Computed values

| formula | symmetry | system | theory | remark | result |
|---|---|---|---|---|---|
| O4PSb | P2_1/m | - | r2SCAN and r2SCAN+rVV10 | - | static dielectric constant ε0 16.3 |
| α-LiNH2 | I-4 | - | DFT-r2SCAN | - | elastic stiffness constant C11 50.1 GPa; elastic stiffness constant C12 14.1 GPa; elastic stiffness constant C13 19.8 GPa; elastic stiffness constant C33 50.7 GPa; elastic stiffness constant C44 14.6 GPa; elastic stiffness constant C66 22.1 GPa |
| Hf-Ta-Mn compound HfTaMn4 | P-6m2 | - | DFT-r2SCAN | - | DOS at EF with SOC 0.51 per eV per atom; cohesive energy per atom with spin-orbit coupling (SOC) 4.55 eV per atom |
| V-Mo-Cr compound V8MoCr2 | C2/m | - | DFT-r2SCAN | - | net spin moment 0.00 Bohr magnetons per atom |
| Hf-Ru-Au compound Hf5Ru4Au | P4/mmm | - | DFT-r2SCAN | - | volume-specific absorption cross-section σ_abs/V of a small sphere in H₂O (400–700 nm) 13 μm²/μm³; volume-specific absorption cross-section σ_abs/V of a small sphere in H₂O (700–1350 nm) 5.3 μm²/μm³ |
| CoBPO4(OH)2 | P3121 | - | r2SCAN+U | - | Vzz at the B nucleus -0.62 ×10²¹ V/m²; EFG asymmetry (B) 0.56; unsigned quadrupole coupling constant (QCC) of B 0.612 MHz; highest nuclear quadrupole resonance frequency of boron 0.321 MHz; Vzz at the P nucleus -2.65 ×10²¹ V/m²; EFG asymmetry (P) 0.58 |
| CsCuSe4TiZn | Ama2 | - | HSEsol | - | calculated band gap 2.46 eV |
| GaN2SZr4 | P-6m2 | - | revTPSS | - | calculated band gap 0.00 eV |
| Ca10O24P6Te | P-3 | - | DFT-r2SCAN | - | valence-band hole effective mass within the ab plane 9.5 m0 |
| Ba2CaRuSe6 | I4/m | - | MACE-MPA-0 (machine-learned potential) | - | polycrystalline shear modulus in the Voigt-Reuss-Hill approximation 19.33 GPa; Young's modulus E in the Hill approximation 51.16 GPa; elastic stiffness c11 79.36 GPa; elastic stiffness c12 49.23 GPa; elastic stiffness c13 22.96 GPa; elastic stiffness c33 86.60 GPa |
| AlCu3Pt2TaTi | Pmm2 | - | OFR2 | - | calculated band gap 0.00 eV |
| yttrium ruthenium antimonide Y3RuSb6 | R-3m | - | r2SCAN+rVV10 | - | calculated density 6.64 g cm⁻³; energy above the lowest-energy combination of other phases 263 meV/atom; atomisation energy per atom 4.32 eV per atom; total DOS at the Fermi energy 0.55 per eV per atom |
| calcium ferrite-type AlGeNaO4 | - | - | DFT-HSE06 | - | calculated band gap 5.13 eV |
| barium iron silicide BaFe2Si2 | I4/mmm | (101)-oriented surface, film 3.8 angstroms in thickness | DFT (LDA) | doubtful | near-EF spin polarization -47.88 % |
| Ag-Au-Al compound Ag2AuAl | P4/nmm | - | DFT-r2SCAN | - | reflectivity for light of wavelength 450 nm 73 %; reflectivity for light of wavelength 550 nm 72 %; reflectivity for light of wavelength 633 nm 72 %; reflectivity for light of wavelength 650 nm 72 % |
| C15 Co2Nb | - | 300 K | DFT-r2SCAN | - | median heat-carrier MFP 20 nm; median speed of heat-carrying phonons 2.2 km s⁻¹; thermal-conductivity-weighted median phonon lifetime 11 ps |
| lutetium aluminum niobium oxide Lu2AlNbO7 | Cm | - | HSE06@PBE | - | calculated band gap 6.23 eV |
| calcium gold oxide Ca3AuO | Pm-3m | - | DFT-r2SCAN | - | compression modulus 62 GPa |
| HLaOSe | P2_1/m | - | DFT-HSE06 | - | calculated minimum vertical gap between the valence and conduction bands 3.62 eV; calculated band gap with SOC 3.15 eV; calculated SOC-corrected minimum direct gap 3.51 eV |
| TiN(100) (Fm-3m) with a V2B3(010) (Cmcm) overlayer | - | - | r2SCAN+rVV10 | - | interfacial work of separation 5.91 J m-2; shortest interatomic distance across the interface 1.97 Å; contact potential difference Φ(film) − Φ(substrate) 1.33 eV |
| BNNb2 | Cmcm | - | DFT-r2SCAN | - | unscreened plasma energy ħω_pl 4.8 eV; Fermi-surface rms of the electron group velocity 0.58 ×10⁶ m/s; ω_log 25 meV; Allen–Dynes root-mean-square phonon frequency ω2 36 meV; Eliashberg function moment 2∫ω α²F(ω) dω 730 meV²; energy below which phonons contribute 50% of the EPC constant λ 23 meV |
| Sc-Hf-Cu compound Sc4HfCu5 | P4/mmm | - | DFT-r2SCAN | - | Js 0.024 T; spin polarization at the Fermi level 7 % |
| Al2Ga3P2Sb3 | R3m | - | DFT-r2SCAN | - | min. optical phonon freq. at Γ (imag. as negative) 38.10 cm^-1 |
| francium potassium fluoride FrKF2 | R-3m | -2.4% isotropic strain within the (0001) plane | M11-L | - | calculated smallest direct gap 5.805 eV |